Calculated properties

[r2SCAN] m-HfO2, Si-on-Hf substitution complexed with a Ta-on-Hf substitution (SiHf–TaHf): binding energy for Si_Hf^+1 + Ta_Hf^+1 ⇌ (Si_Hf-Ta_Hf)^+2 (positive = bound) = 0.10 eV, binding energy for Si_Hf^0 + Ta_Hf^+1 ⇌ (Si_Hf-Ta_Hf)^+1 (positive = bound) = 0.37 eV, binding energy for Si_Hf^0 + Ta_Hf^0 ⇌ (Si_Hf-Ta_Hf)^0 (positive = bound) = 0.39 eV, binding energy for Si_Hf^-1 + Ta_Hf^0 ⇌ (Si_Hf-Ta_Hf)^-1 (positive = bound) = 0.19 eV
[HSE06] wurtzite AlN, Be-on-Al substitution complexed with a Ca-on-Al substitution (BeAl–CaAl): binding energy for Be_Al^0 + Ca_Al^0 ⇌ (Be_Al-Ca_Al)^0 (positive = bound) = 0.73 eV, binding energy for Be_Al^-1 + Ca_Al^0 ⇌ (Be_Al-Ca_Al)^-1 (positive = bound) = 0.65 eV, binding energy for Be_Al^-1 + Ca_Al^-1 ⇌ (Be_Al-Ca_Al)^-2 (positive = bound) = -0.42 eV
[r2SCAN] wurtzite GaN, Al-on-Ga substitution complexed with a native N interstitial (Al_Ga–N_i): binding energy for Al_Ga^0 + N_i^+3 ⇌ (Al_Ga-N_i)^+3 (positive = bound) = 0.18 eV, binding energy for Al_Ga^0 + N_i^+2 ⇌ (Al_Ga-N_i)^+2 (positive = bound) = -0.01 eV, binding energy for Al_Ga^0 + N_i^+1 ⇌ (Al_Ga-N_i)^+1 (positive = bound) = 0.07 eV, binding energy for Al_Ga^0 + N_i^0 ⇌ (Al_Ga-N_i)^0 (positive = bound) = 0.15 eV, binding energy for Al_Ga^0 + N_i^-1 ⇌ (Al_Ga-N_i)^-1 (positive = bound) = 0.33 eV
[PBE0] alpha-Al2O3, C-on-Al substitution complexed with a La-on-Al substitution (CAl–LaAl) (remark: C_Al–La_Al(+3) may not be converged; the host may rearrange around C_Al–La_Al(+3)): binding energy for C_Al^+2 + La_Al^+1 ⇌ (C_Al-La_Al)^+3 (positive = bound) = 0.58 eV